LiBO₂ [Pca2₁] / r2SCAN / D_calc 2.35 g/cm3 / formation energy with respect to competing phases 46 meV per atom / atomisation energy per atom 5.88 eV atom⁻¹ [observed: LiBO2 (P21/c): density = 2.223 g/cm³ (298 K)]
NbSe₂I₂ [C2/m] / optB86b-vdW / D_calc 5.60 g/cm3 / formation energy with respect to competing phases -18 meV per atom